Computed values

HSE12 run on BaNiF6, (11-20) film, about 11 Å thick, with Cl for the outermost F (remark: doubtful: the run may have ended in a false, metastable or unconverged electronic or spin state) finished: highest spin magnetic moment among all atomic sites = 0.838 Bohr magnetons
DFT-HSE06 run on Gd6WO12 in R-3 finished: calculated lowest direct bandgap = 4.45 eV, calculated fundamental gap including spin–orbit effects = 4.27 eV
r²SCAN+U run on AcMn3Ga4O12 in Im-3 finished: maximum local spin magnetic moment μ_spin within a sphere = 3.38 Bohr magnetons
rev-vdW-DF2 run on CdSn2Se2Te in P3m1, (0001) plane strained biaxially by -1.5% finished: electronic DOS in a window of about ±0.2 eV centered on the Fermi energy = 0.059 states/eV per atom
DFT-HSE06 run on Sr–Ti–O glass (20 at.% Sr, 20 at.% Ti and 60 at.% O), hydrogen at the oxygen position, site-averaged (remark: this method failed its lab check; a learned potential made the glass; only 1 of 6 sites gave a value) finished: U_eff = E(q+1) + E(q−1) − 2E(q) at q = 0 = 0.46 eV
r²SCAN+rVV10 run on C13H10N2O8 in P-1 finished: electron effective mass = 7.10 m_e
r²SCAN+rVV10 run on OsTe2Cl12 in P-1, 189Os Mössbauer resonance finished: Os Mössbauer isomer shift with respect to the ¹⁸⁹Ir source = 0.92 mm/s
DFT-r2SCAN run on Ba4Au3Ga in Pmm2 finished: Ba-5d N(E_F) per eV per Ba atom = 0.71, Au-5d N(E_F) per eV per Au atom = 0.039, Ga-4s N(E_F) per eV per Ga atom = 0.024, Ga-4p N(E_F) per eV per Ga atom = 0.75